Calculated properties

* Ir2Co3PtAl2 (space group Pmmm): PBEsol volume of the conventional unit cell (Z = 1) 101.3 Å³
* tetragonal SnSiC2 (space group P-4m2): PBE+D3 volume of the conventional unit cell (4 atoms) 52.15 Å³
* hexagonal Ba2RbPCl2 (space group P-6m2): PBEsol volume of the conventional unit cell 208.4 Å³, number of formula units Z 1
* Ca4N2ClF (space group R-3m): r2SCAN volume of the conventional unit cell (hexagonal axes) 409.7 Å³, number of atoms in the cell 24, volume per atom 17.07 Å³
* triclinic K2B4O7 (space group P-1): PBE0 volume of the conventional unit cell (52 atoms) 630.8 Å³
* cubic lanthanum carbide (LaC6) (space group Pm-3m): r2SCAN volume of the conventional unit cell 74.57 Å³, number of formula units Z 1
* monoclinic bismuth copper hafnium oxide (Bi7Cu16HfO32) (space group C2): r²SCAN+U volume of the conventional unit cell (Z = 2) 1275 Å³
* hexagonal yttrium ruthenium gallium germanide (Y3RuGa3Ge2) (space group P-62m): PET-OMAD-S (machine-learned potential) volume of the conventional unit cell (Z = 1) 171.9 Å³
* rhombohedral CuInSn intermetallic (space group R-3m): PET-OMat-S (machine-learned potential) volume of the conventional unit cell (hexagonal axes) 411.5 Å³, number of formula units Z 6
* Sr2TiPt4Sn3 (space group P-4m2): r2SCAN volume of the conventional unit cell (10 atoms) 225.7 Å³, volume per atom 22.57 Å³
* monoclinic cesium zinc bromide (Cs2ZnBr4) (space group P21/m): r²SCAN+rVV10 volume of the conventional unit cell 516.2 Å³, number of atoms in the cell 14, volume per atom 36.87 Å³
* K2PdP2 (space group Cmcm): r²SCAN+rVV10 volume of the conventional unit cell 529.0 Å³, number of formula units Z 4